Fr2ZnF6 [Fm-3m] was studied in DFT-r2SCAN, where its number of 3d electrons per zinc atom in filled states equals 9.5, its zinc 3d band centre (filled states only, valence band top at zero) equals -5.30 eV, its number of 2p electrons per fluorine atom in filled states equals 5.6 and its fluorine 2p band centre (filled states only, valence band top at zero) equals -1.05 eV.

C18H26F12HgN2P2S2 [P-1] was studied in r2SCAN+rVV10, where its number of 2p electrons per carbon atom in filled states equals 2.9, its carbon 2p band centre (filled states only, valence band top at zero) equals -5.16 eV, its number of 3p electrons per phosphorus atom in filled states equals 0.8, its phosphorus 3p band centre (filled states only, valence band top at zero) equals -8.19 eV, its number of 3p electrons per sulfur atom in filled states equals 4.4 and its sulfur 3p band centre (filled states only, valence band top at zero) equals -2.14 eV.

TlPbPS4 [Pnma] was studied in r2SCAN+rVV10, where its number of 3p electrons per phosphorus atom in filled states equals 2.8, its number of 3p electrons per sulfur atom in filled states equals 4.6 and its sulfur 3p band centre (filled states only, valence band top at zero) equals -2.17 eV.

Within DFT-r2SCAN, CeGdAs [I4/mmm] is found to have a number of 5d electrons per cerium atom in filled states of 2.5, an occupied Ce 5d band center relative to the Fermi level of -1.86 eV, a number of 4f electrons per cerium atom in filled states of 1.2, an occupied Ce 4f band center relative to the Fermi level of -0.43 eV, a number of 5d electrons per gadolinium atom in filled states of 2.1 and an occupied Gd 5d band center relative to the Fermi level of -2.31 eV.

Yb5Co4Si14 [P21/c] was studied in DFT-r2SCAN, where its number of 5d electrons per ytterbium atom in filled states equals 2.3, its occupied Yb 5d band center relative to the Fermi level equals -4.01 eV, its number of 4f electrons per ytterbium atom in filled states equals 13.6, its occupied Yb 4f band center relative to the Fermi level equals -0.56 eV, its number of 3d electrons per cobalt atom in filled states equals 8.0 and its occupied Co 3d band center relative to the Fermi level equals -2.19 eV.

Within DFT-r2SCAN, Ba2Ir3PdSn4 [P-4m2] is found to have a number of 5s electrons per tin atom in filled states of 1.5, an occupied Sn 5s band center relative to the Fermi level of -7.69 eV, a number of 5p electrons per tin atom in filled states of 2.8 and an occupied Sn 5p band center relative to the Fermi level of -3.14 eV.

InSnBr2Cl [Imm2] was studied in r2SCAN+rVV10, where its number of 5s electrons per indium atom in filled states equals 1.4, its indium 5s band centre (filled states only, valence band top at zero) equals -4.08 eV, its number of 5p electrons per indium atom in filled states equals 1.2, its number of 5s electrons per tin atom in filled states equals 1.9, its tin 5s band centre (filled states only, valence band top at zero) equals -5.82 eV and its number of 5p electrons per tin atom in filled states equals 1.6.

HfCu4In [F-43m] was studied in DFT-r2SCAN, where its number of 5p electrons per indium atom in filled states equals 2.9 and its occupied In 5p band center relative to the Fermi level equals -3.92 eV.

Within DFT-r2SCAN, Ba2ZnIn3 [Cm] is found to have a number of 5p electrons per barium atom in filled states of 6.0, an occupied Ba 5p band center relative to the Fermi level of -13.87 eV, a number of 3d electrons per zinc atom in filled states of 10, an occupied Zn 3d band center relative to the Fermi level of -7.03 eV, a number of 5s electrons per indium atom in filled states of 1.4 and an occupied In 5s band center relative to the Fermi level of -5.23 eV.

Within DFT-r2SCAN, Ag2Zn3Ga8 [Cmmm] is found to have a number of 4d electrons per silver atom in filled states of 9.7, an occupied Ag 4d band center relative to the Fermi level of -5.73 eV, a number of 3d electrons per zinc atom in filled states of 9.9, an occupied Zn 3d band center relative to the Fermi level of -7.97 eV, a number of 4s electrons per gallium atom in filled states of 1.3 and an occupied Ga 4s band center relative to the Fermi level of -6.10 eV.

Within DFT-r2SCAN, BiNb6S8 [P-3] is found to have a number of 3p electrons per sulfur atom in filled states of 4.5 and an occupied S 3p band center relative to the Fermi level of -4.72 eV.

Within DFT-r2SCAN, Na3Ga(PO4)2 [P-1] is found to have a number of 4s electrons per gallium atom in filled states of 0.5, a gallium 4s band centre (filled states only, valence band top at zero) of -7.13 eV, a number of 4p electrons per gallium atom in filled states of 0.8, a gallium 4p band centre (filled states only, valence band top at zero) of -4.96 eV, a number of 3p electrons per phosphorus atom in filled states of 1.1 and a phosphorus 3p band centre (filled states only, valence band top at zero) of -4.71 eV.

Within DFT-r2SCAN, Y2IrPtGa4 [Amm2] is found to have a number of 4s electrons per gallium atom in filled states of 1.1, an occupied Ga 4s band center relative to the Fermi level of -6.79 eV, a number of 4p electrons per gallium atom in filled states of 2.2 and an occupied Ga 4p band center relative to the Fermi level of -3.13 eV.

CsCe2Br6 [P-31m] was studied in r2SCAN+U, where its number of 5p electrons per cesium atom in filled states equals 6.0, its cesium 5p band centre (filled states only, valence band top at zero) equals -10.78 eV, its number of 5d electrons per cerium atom in filled states equals 1.1, its cerium 5d band centre (filled states only, valence band top at zero) equals -5.64 eV, its number of 4f electrons per cerium atom in filled states equals 1.5 and its cerium 4f band centre (filled states only, valence band top at zero) equals -0.81 eV.

Rh2MnGe [P4/mmm] was studied in DFT-r2SCAN, where its number of 4d electrons per rhodium atom in filled states equals 8.5, its occupied Rh 4d band center relative to the Fermi level equals -2.99 eV, its number of 3d electrons per manganese atom in filled states equals 5.5, its occupied Mn 3d band center relative to the Fermi level equals -3.05 eV, its number of 4s electrons per germanium atom in filled states equals 1.4 and its occupied Ge 4s band center relative to the Fermi level equals -9.94 eV.

Within DFT-r2SCAN, RhPtSn2 [P-3m1] is found to have a number of 4d electrons per rhodium atom in filled states of 8.5, an occupied Rh 4d band center relative to the Fermi level of -2.55 eV, a number of 5d electrons per platinum atom in filled states of 9.0, an occupied Pt 5d band center relative to the Fermi level of -3.72 eV, a number of 5s electrons per tin atom in filled states of 1.4 and an occupied Sn 5s band center relative to the Fermi level of -7.70 eV.

Dy3NiSi2 [Pnma] was studied in DFT-r2SCAN, where its number of 5d electrons per dysprosium atom in filled states equals 2.1, its occupied Dy 5d band center relative to the Fermi level equals -2.18 eV, its number of 3d electrons per nickel atom in filled states equals 8.8, its occupied Ni 3d band center relative to the Fermi level equals -2.14 eV, its number of 3p electrons per silicon atom in filled states equals 3.2 and its occupied Si 3p band center relative to the Fermi level equals -2.29 eV.

Within DFT-r2SCAN, La2S6O21 [P-1] is found to have a number of 2p electrons per oxygen atom in filled states of 4.8 and an oxygen 2p band centre (filled states only, valence band top at zero) of -2.93 eV.

LiTl3Ga2I6 [C2/m] was studied in r2SCAN+rVV10, where its number of 6s electrons per thallium atom in filled states equals 2.0, its thallium 6s band centre (filled states only, valence band top at zero) equals -4.55 eV, its number of 6p electrons per thallium atom in filled states equals 1.0, its number of 4s electrons per gallium atom in filled states equals 1.9, its gallium 4s band centre (filled states only, valence band top at zero) equals -3.48 eV and its number of 4p electrons per gallium atom in filled states equals 1.1.

Within DFT-r2SCAN, Ba2MgPd4In3 [P-4m2] is found to have a number of 5p electrons per barium atom in filled states of 6.0, an occupied Ba 5p band center relative to the Fermi level of -13.72 eV, a number of 4d electrons per palladium atom in filled states of 9.5, an occupied Pd 4d band center relative to the Fermi level of -2.92 eV, a number of 5s electrons per indium atom in filled states of 1.4 and an occupied In 5s band center relative to the Fermi level of -5.57 eV.

Within r2SCAN+rVV10, C14H12F2N6O2S [P-1] is found to have a number of 2p electrons per carbon atom in filled states of 2.6, a carbon 2p band centre (filled states only, valence band top at zero) of -4.98 eV, a number of 1s electrons per hydrogen atom in filled states of 0.6, a hydrogen 1s band centre (filled states only, valence band top at zero) of -5.49 eV, a number of 2p electrons per oxygen atom in filled states of 4.8 and an oxygen 2p band centre (filled states only, valence band top at zero) of -3.64 eV.

Within DFT-r2SCAN, Ba2Gd(CO3)2F3 [Pbcn] is found to have a number of 5p electrons per barium atom in filled states of 5.9, a barium 5p band centre (filled states only, valence band top at zero) of -10.27 eV, a number of 5d electrons per gadolinium atom in filled states of 1.1, a gadolinium 5d band centre (filled states only, valence band top at zero) of -3.51 eV, a number of 4f electrons per gadolinium atom in filled states of 7.1 and a gadolinium 4f band centre (filled states only, valence band top at zero) of -2.29 eV.

TiNbMn [Imma] was studied in DFT-r2SCAN, where its number of 3d electrons per titanium atom in filled states equals 2.8, its occupied Ti 3d band center relative to the Fermi level equals -1.26 eV, its number of 4d electrons per niobium atom in filled states equals 4.5, its occupied Nb 4d band center relative to the Fermi level equals -2.13 eV, its number of 3d electrons per manganese atom in filled states equals 5.8 and its occupied Mn 3d band center relative to the Fermi level equals -2.09 eV.

C16H28N2NiO8 [P-1] was studied in r2SCAN+rVV10, where its number of 2p electrons per carbon atom in filled states equals 2.7, its carbon 2p band centre (filled states only, valence band top at zero) equals -6.29 eV, its number of 2p electrons per oxygen atom in filled states equals 4.6 and its oxygen 2p band centre (filled states only, valence band top at zero) equals -4.28 eV.

Within r2SCAN+rVV10, Tl3USe4 [P2/c] is found to have a number of 4p electrons per selenium atom in filled states of 4.3 and a selenium 4p band centre (filled states only, valence band top at zero) of -2.03 eV.

Within DFT-r2SCAN, ZnSn2O5 [Cmcm] is found to have a number of 2p electrons per oxygen atom in filled states of 5.1 and an oxygen 2p band centre (filled states only, valence band top at zero) of -2.77 eV.

KSb4F13 [I-4] was studied in DFT-r2SCAN, where its number of 2p electrons per fluorine atom in filled states equals 5.6 and its fluorine 2p band centre (filled states only, valence band top at zero) equals -3.14 eV.

Within r2SCAN+rVV10, Pb9TiO11 [P4] is found to have a number of 6s electrons per lead atom in filled states of 1.7, a lead 6s band centre (filled states only, valence band top at zero) of -6.24 eV, a number of 6p electrons per lead atom in filled states of 1.2, a lead 6p band centre (filled states only, valence band top at zero) of -2.95 eV, a number of 3d electrons per titanium atom in filled states of 2.0 and a titanium 3d band centre (filled states only, valence band top at zero) of -3.29 eV.

In2Rh3O8 [C2/m] was studied in DFT-r2SCAN, where its number of 5s electrons per indium atom in filled states equals 0.6, its occupied In 5s band center relative to the Fermi level equals -5.90 eV, its number of 5p electrons per indium atom in filled states equals 0.7, its occupied In 5p band center relative to the Fermi level equals -5.06 eV, its number of 4d electrons per rhodium atom in filled states equals 7.2 and its occupied Rh 4d band center relative to the Fermi level equals -2.75 eV.

Within DFT-r2SCAN, ordered TiGe0.5Si0.5 [P21/m] is found to have a number of 3p electrons per silicon atom in filled states of 3.0 and an occupied Si 3p band center relative to the Fermi level of -3.99 eV.

RbSiAsS4 [P21/m] was studied in r2SCAN+rVV10, where its number of 3p electrons per sulfur atom in filled states equals 4.7 and its sulfur 3p band centre (filled states only, valence band top at zero) equals -2.23 eV.

Within DFT-r2SCAN, RbPtWO6 [Imma] is found to have a number of 2p electrons per oxygen atom in filled states of 4.8 and an occupied O 2p band center relative to the Fermi level of -3.15 eV.